Task: estimate the r2SCAN meta-GGA result for orthorhombic MgB4C2N2 (space group Pmc21).
Answer: enthalpy of formation -0.68 eV atom⁻¹